| formula | space group | functional | volume of the conventional unit cell [Å³] | number of formula units Z |
|---|---|---|---|---|
| titanium(III) oxychloride | Pmmn | r²SCAN+D4 | 102.7 | 2 |